First-principles data

CaNiC₂ (calcium nickel carbide) (Cc) was studied in r²SCAN, where its unit cell volume equals 199.5 Å³, its number of formula units Z equals 4 and its volume per atom equals 12.47 Å³.
Cd₂C (cadmium carbide) (Fm3̄m) was studied in MACE-MPA-0 (machine-learned potential), where its unit cell volume equals 208.5 Å³, its number of formula units Z equals 4 and its volume per atom equals 17.38 Å³.
the Ba-Pt-Hg-Ga compound BaPtHgGa₂ (I4̄m2) was studied in vdW-DF2 (remark: doubtful: it relaxed to a cell whose proportions differ from the given one's by over 8%), where its unit cell volume (10 atoms) equals 273.4 Å³ and its volume per atom equals 27.34 Å³.
BaPbTi2O6 (Amm2) was studied in r²SCAN, where its unit cell volume (Z = 2) equals 256.2 Å³.
NaHfPO₅ (C2/c) was studied in SevenNet-0+D3(BJ) (machine-learned potential), where its unit cell volume equals 403.8 Å³, its number of atoms in the cell equals 32 and its volume per atom equals 12.62 Å³.
Within HSE06+D3, KHg2(SO3)Cl3 (Cmc21) is found to have a unit cell volume (Z = 4) of 857.2 Å³.
Within PET-OMat-S (machine-learned potential), CsRbPbSnCl₆ (P2/m) is found to have a unit cell volume (Z = 1) of 353.4 Å³.
Within r2SCAN+rVV10, LiSi2As3 (Cmc21) is found to have a unit cell volume (Z = 4) of 514.3 Å³.
Within r2SCAN+rVV10, Ba3SrCu4 (P3m1) is found to have a unit cell volume of 269.4 Å³, a number of formula units Z of 1 and a volume per atom of 33.68 Å³.
Within PBEsol, the Rh-Zn compound Rh₅Zn (P4/mmm) is found to have a unit cell volume of 80.60 Å³ and a number of formula units Z of 1.
Nb₂O₃ (niobium oxide) (P1̄) was studied in r²SCAN, where its unit cell volume equals 230.2 Å³ and its number of atoms in the cell equals 20.
Within LAK, A15 Nb3Ge (Pm-3n) is found to have a unit cell volume of 141.8 Å³ and a number of formula units Z of 2.
TiZrGe₂Si₂ (F222) was studied in PBEsol, where its unit cell volume equals 380.5 Å³ and its number of atoms in the cell equals 24.
Ge3Si (P63mc) was studied in RPBE, where its unit cell volume equals 188.9 Å³ and its number of formula units Z equals 2.
In₃PAs₂ (Imm2) was studied in PET-MAD-S 1.6 (machine-learned potential), where its unit cell volume (Z = 2) equals 329.9 Å³ and its volume per atom equals 27.49 Å³.
the V-Cr-Ir compound VCr₂Ir₃ (Cmmm) was studied in r²SCAN, where its unit cell volume equals 163.1 Å³ and its number of atoms in the cell equals 12.